Simulation summary

- Mg4ZnHgAs4 (space group P3m1): PBEsol cell volume V 206.4 Å³, number of formula units Z 1, volume per atom 20.64 Å³
- Fe6Ga2C (space group P4/mmm): r2SCAN cell volume V 104.6 Å³, number of atoms in the cell 9
- In3P2As (space group P63mc): GFN1-xTB (tight binding) cell volume V 324.8 Å³, number of atoms in the cell 12
- BaCa2Sr3F6 (space group C2/m): PBEsol cell volume V 566.0 Å³, number of formula units Z 2